| compound | space group | theory | result |
|---|---|---|---|
| Sn$_{3}$Ba$_{7}$O$_{2}$ | Cmmm, No. 65 | r2SCAN meta-GGA | energy above the convex hull 88 meV per atom; E$_{coh}$ 3.88 eV atom⁻¹; total density of states (TDOS) at E$_{F}$ 0.21 per eV per atom; band value of the electronic specific heat coefficient 5.9 mJ/(mol K²); density 5.57 g/cc; formation energy E$_{f}$ calculated with spin–orbit coupling (SOC) -1.408 eV atom⁻¹ |
| MnFe2Co | I4/mmm | r2SCAN meta-GGA | energy above the convex hull 195 meV per atom; E$_{coh}$ 4.28 eV atom⁻¹; total density of states (TDOS) at E$_{F}$ 0.53 per eV per atom; band value of the electronic specific heat coefficient 4.96 mJ/(mol K²); density 7.98 g/cc |
| LaYBi | P4/nmm | r2SCAN+rVV10 | energy above the convex hull 3 meV per atom; E$_{coh}$ 4.57 eV atom⁻¹; total density of states (TDOS) at E$_{F}$ 0.74 per eV per atom; band value of the electronic specific heat coefficient 5.22 mJ/(mol K²); density 7.47 g/cc; formation energy E$_{f}$ calculated with spin–orbit coupling (SOC) -0.845 eV atom⁻¹ |
| Eu$_{3}$ReO$_{9}$B | P6$_{3}$, No. 173 | r2SCAN meta-GGA | energy above the convex hull 0.0 meV per atom; E$_{coh}$ 6.09 eV atom⁻¹; total density of states (TDOS) at E$_{F}$ 0.87 per eV per atom; band value of the electronic specific heat coefficient 28.7 mJ/(mol K²); density 7.39 g/cc; formation energy E$_{f}$ calculated with spin–orbit coupling (SOC) -2.820 eV atom⁻¹ |
| AlGa$_{3}$Ag$_{2}$ | C2/m, No. 12 | r2SCAN meta-GGA | energy above the convex hull 100 meV per atom; E$_{coh}$ 2.90 eV atom⁻¹; total density of states (TDOS) at E$_{F}$ 0.25 per eV per atom; band value of the electronic specific heat coefficient 3.48 mJ/(mol K²); density 6.97 g/cc |
| ZnAuCuNb | P4mm, No. 99 | r2SCAN meta-GGA | energy above the convex hull 67 meV per atom; E$_{coh}$ 3.92 eV atom⁻¹; total density of states (TDOS) at E$_{F}$ 0.66 per eV per atom; band value of the electronic specific heat coefficient 6.20 mJ/(mol K²); density 11.56 g/cc; formation energy E$_{f}$ calculated with spin–orbit coupling (SOC) -0.128 eV atom⁻¹ |
| Sc3Au4Ge2 | P-62m | r2SCAN meta-GGA | energy above the convex hull 66 meV per atom; E$_{coh}$ 4.48 eV atom⁻¹; total density of states (TDOS) at E$_{F}$ 0.36 per eV per atom; band value of the electronic specific heat coefficient 7.56 mJ/(mol K²); density 10.58 g/cc; formation energy E$_{f}$ calculated with spin–orbit coupling (SOC) -0.773 eV atom⁻¹ |
| EuCd11 | I41/amd | r2SCAN meta-GGA | energy above the convex hull 12 meV per atom; E$_{coh}$ 1.32 eV atom⁻¹; total density of states (TDOS) at E$_{F}$ 0.23 per eV per atom; band value of the electronic specific heat coefficient 6.5 mJ/(mol K²); density 8.43 g/cc |
| Ca3TaNb2N6 | C2/m | r2SCAN meta-GGA | energy above the convex hull 28 meV per atom; E$_{coh}$ 6.05 eV atom⁻¹; total density of states (TDOS) at E$_{F}$ 0.38 per eV per atom; band value of the electronic specific heat coefficient 10.8 mJ/(mol K²); density 6.54 g/cc; formation energy E$_{f}$ calculated with spin–orbit coupling (SOC) -1.398 eV atom⁻¹ |
| AlZr$_{2}$ScC | P4/mmm, No. 123 | r2SCAN meta-GGA | energy above the convex hull 41 meV per atom; E$_{coh}$ 5.97 eV atom⁻¹; total density of states (TDOS) at E$_{F}$ 0.43 per eV per atom; band value of the electronic specific heat coefficient 5.00 mJ/(mol K²); density 4.84 g/cc |
| Ir$_{4}$NiY$_{5}$ | P4/mmm, No. 123 | r2SCAN meta-GGA | energy above the convex hull 45 meV per atom; E$_{coh}$ 6.13 eV atom⁻¹; total density of states (TDOS) at E$_{F}$ 0.44 per eV per atom; band value of the electronic specific heat coefficient 10.4 mJ/(mol K²); density 10.68 g/cc; formation energy E$_{f}$ calculated with spin–orbit coupling (SOC) -0.739 eV atom⁻¹ |
| CuBaSb$_{2}$ | Cmcm, No. 63 | r2SCAN+rVV10 | energy above the convex hull 12 meV per atom; E$_{coh}$ 3.66 eV atom⁻¹; total density of states (TDOS) at E$_{F}$ 0.28 per eV per atom; band value of the electronic specific heat coefficient 2.64 mJ/(mol K²); density 6.72 g/cc; formation energy E$_{f}$ calculated with spin–orbit coupling (SOC) -0.676 eV atom⁻¹ |
| CaRuIn5 | P4/mmm | r2SCAN meta-GGA | energy above the convex hull 79 meV per atom; E$_{coh}$ 3.22 eV atom⁻¹; total density of states (TDOS) at E$_{F}$ 0.46 per eV per atom; band value of the electronic specific heat coefficient 7.56 mJ/(mol K²); density 7.28 g/cc |
| Ti4Ru5Ga | P4/mmm | r2SCAN meta-GGA | energy above the convex hull 12 meV per atom; E$_{coh}$ 6.09 eV atom⁻¹; total density of states (TDOS) at E$_{F}$ 0.21 per eV per atom; band value of the electronic specific heat coefficient 5.0 mJ/(mol K²); density 8.94 g/cc |
| BaCaAu2Ge2 | P-3m1 | r2SCAN meta-GGA | energy above the convex hull 49 meV per atom; E$_{coh}$ 3.85 eV atom⁻¹; total density of states (TDOS) at E$_{F}$ 0.42 per eV per atom; band value of the electronic specific heat coefficient 5.88 mJ/(mol K²); density 8.19 g/cc; formation energy E$_{f}$ calculated with spin–orbit coupling (SOC) -0.738 eV atom⁻¹ |
| Al$_{4}$Au$_{3}$Ba$_{2}$Si | P$\bar{4}$m2, No. 115 | r2SCAN meta-GGA | energy above the convex hull 59 meV per atom; E$_{coh}$ 3.90 eV atom⁻¹; total density of states (TDOS) at E$_{F}$ 0.52 per eV per atom; band value of the electronic specific heat coefficient 12.2 mJ/(mol K²); density 7.43 g/cc; formation energy E$_{f}$ calculated with spin–orbit coupling (SOC) -0.582 eV atom⁻¹ |